DFT results

r2SCAN run on OsSn2 (I4/mcm), uniaxial strain ε = -3% along [100] finished: unit cell dimension c = 5.818 Å, density = 12.12 g cm⁻³, mean nearest-neighbour distance = 2.779 Å, shortest Os–X distance (X in the first shell) = 2.779 Å, largest Os–ligand distance in the first coordination shell = 2.909 Å, ⟨ε⊥⟩ = 0.859 %
LDA run on Rb2LaBiTeS3 (Pm) finished: formation energy referenced to the P2/m phases of Rb2LaBiTe4 and Rb2LaBiS4 = 13.17 meV atom⁻¹
r²SCAN+rVV10 run on Na2AuBi (Cmcm) finished: stiffness coefficient c11 = 53.4 GPa, stiffness coefficient c12 = 11.2 GPa, stiffness coefficient c13 = 5.2 GPa, stiffness coefficient c22 = 54.9 GPa, stiffness coefficient c23 = 31.6 GPa, stiffness coefficient c33 = 55.3 GPa
PBEsol run on half-Heusler ZrIrSb finished: hole effective mass (harmonic mean over directions) = 0.359 mₑ, Hill-averaged shear modulus GH = 74.72 GPa, isotropic Young's modulus in the Voigt–Reuss–Hill (VRH) scheme = 194.7 GPa, stiffness matrix element C11 = 257.9 GPa, stiffness matrix element C12 = 117.7 GPa
r²SCAN+rVV10 run on Y3BiSe6 (Cmc2_1) finished: calculated energy gap = 1.24 eV
r2SCAN run on Nd2Tl (P6_3/mmc) finished: optical dielectric constant (real part, 633 nm) = 2.6, imaginary part of the dielectric function at 633 nm = 18
r2SCAN run on Ca3MgRh8 (R3m) finished: Rh 4d PDOS per atom integrated over occupied states = 8.4, EF-referenced center of mass of the occupied Rh 4d partial DOS = -2.24 eV
r²SCAN shifted to the HSE06 gap run on MgPtTeO6 (P42nm) finished: calculated absorption onset energy minus bandgap = 1.13 eV, E_onset (direct absorption, α = 10/μm) = 3.98 eV, direct-transition absorption coefficient α(589 nm) = 0.00 per μm, ideal solar cell efficiency for a 0.5 μm thick absorber with direct absorption only = 1.7 %
MACE-MPA-0 (machine-learned potential) run on BaMn2PbGe (Cmcm) (remark: not the ground state) finished: ΔEf = -0.11 eV/atom
r2SCAN run on antiperovskite tetramanganese nitride (Pm-3m) finished: magnetic moment per atom = 1.16 μ_B/atom [measured: saturation moment per atom 0.192 μB (0 K)]
MACE-MPA-0 (machine-learned potential) run on Na6PO5Br (F-43m) (remark: without LO-TO splitting) finished: highest phonon wavenumber at q = 0 (without LO–TO splitting) = 941 cm^-1
r2SCAN run on half-Heusler NiZnSb, dilute Zr impurity (remark: it replaces Zn; with a chemical potential of -0.22 eV for the replaced atom) finished: ΔH_sol (elemental solute reference) = -1.55 eV